O6 Sn3 W1 [C2/c, No. 15] | AMSET (on r²SCAN's bands) | μn (photodiode) 7.1 cm²/Vs | hole drift mobility in the photodiode 1.1 cm²/Vs
Nb1 Rb1 S2 [P-6m2, No. 187], wavelength: 780, thickness: 1500, diameter: 20, bias: 2, gap: HSE06, bands: hse06 | AMSET (on HSE06's bands) | μn (photodiode) 104.6 cm²/Vs | hole drift mobility in the photodiode 145.0 cm²/Vs
B1 Cu1 S2 [Cc, No. 9] | AMSET (on r²SCAN's bands) | μn (photodiode) 48.3 cm²/Vs | hole drift mobility in the photodiode 36.8 cm²/Vs